Calculated properties

PBEsol+D3 run on Sr2SiF8 (C2/m) finished: cell volume = 305.2 Å³, number of atoms in the cell = 22
r2SCAN+D3(BJ) run on AlGa₂InP₄ (P3m1) finished: cell volume = 170.6 Å³, number of atoms in the cell = 8